r2SCAN predicts that Ca3Pd2Zn9 in Immm, No. 71 has a colour CIELAB (L*) of 89, a colour CIELAB (a*) of -3, a colour CIELAB (b*) of 8 and a colour CIELAB (C*) of 9. RPBE predicts that the A15 Mo3Os (100) surface in Pm-3n, No. 223 (remark: on the Mo side of (100), next to Mo and Os) has a barrier to splitting adsorbed N2 in RPBE of 1.32 eV and an energy of N2's fragments side by side in RPBE of -0.78 eV. r2SCAN-L predicts that CaZn2P2 in P-3m1, No. 164 has a lattice constant a of 4.012 Å and a lattice constant c of 6.789 Å. Measurements on it find a = 4.038, c = 6.836 Å (CaAl2Si2 type, X-ray diffraction). r2SCAN+rVV10 gives ordered Cd2SnS1.5Te1.5 in P3m1, No. 156 a density of states within about 0.4 eV of the Fermi level of 0.157 states/eV per atom. r2SCAN+rVV10 predicts that cubic TmMg(100) deposited on cubic MgAl2O4(100) has a shortest distance across of 2.09 Å. r2SCAN predicts that Ca4Ni2RhC5 in C2/m, No. 12 has an absorption of a small sphere in water (400 to 700 nm) of 17 μm²/μm³ and an absorption of a small sphere in water (700 to 1350 nm) of 4.6 μm²/μm³. PBEsol gives CdHe2TiF6 in Fm-3m, No. 225 a formation energy of -2.36 eV/atom. r2SCAN+rVV10 predicts that Rb3LaSc2Se6 in C2/m, No. 12 has an electrons per atom (filled shells, Rb 4p) of 6.0, a band centre from the valence band top (filled shells, Rb 4p) of -10.65 eV, an electrons per atom (filled shells, La 5d) of 1.8, an electrons per atom (filled shells, La 4f) of 0.2, a band centre from the valence band top (filled shells, La 4f) of -0.94 eV and an electrons per atom (filled shells, Sc 3d) of 1.5.